DFT results

DFT-LDA gives BaSrAuZn (space group R3m) a unit cell volume (hexagonal axes, 12 atoms) of 401.5 Å³ and a volume per atom of 33.46 Å³.
optB86b-vdW predicts that alpha-dysprosium(III) sulfide has a cell volume of 422.0 Å³ and a number of atoms in the cell of 20.
MACE-MPA-0+D3(BJ) (machine-learned potential) predicts that ScGaN2 (space group P4/mmm) has a unit cell volume of 42.17 Å³ and a number of formula units Z of 1.
r2SCAN+rVV10 gives FeI4 (space group Cmmm) (remark: doubtful: it relaxed to a cell whose proportions differ from the given one's by over 8%) a cell volume of 345.1 Å³, a number of formula units Z of 2 and a volume per atom of 34.52 Å³.
SevenNet-0 (machine-learned potential) predicts that AgInGa4Te4Se4 (space group P-42m) has a unit cell volume (14 atoms) of 413.8 Å³.
DFT (PBEsol) predicts that Rb₈K₄As₃P (space group Imm2) has a unit cell volume (32 atoms) of 1251 Å³.
DFT (PBEsol) gives Cu₂Al (space group P3̄m1) a unit-cell volume of 73.54 Å³ and a number of formula units Z of 2.
DFT (PBEsol) predicts that IrCo₃Si₂ (space group Pmc2₁) has a conventional cell volume of 134.2 Å³, a number of atoms in the cell of 12 and a volume per atom of 11.18 Å³.